{"compound": "tetragonal LaCoGeN", "space_group": "P4/nmm, no. 129", "method": "r2SCAN", "magnetic moment per formula unit [μB]": 0.00}
{"compound": "orthorhombic Ca₂Ni₅Zn₅", "space_group": "Cmmm, no. 65", "method": "r2SCAN", "magnetic moment [μB per formula unit]": 0.00}
{"compound": "Tl4BaTe3", "space_group": "P4/ncc", "method": "r2SCAN+rVV10", "net magnetic moment [μB per formula unit]": 0.00}
{"compound": "tetragonal MnMg₂S₃", "space_group": "I4̄m2, no. 119", "method": "PBEsol", "total magnetic moment per formula unit [μB]": 0.00}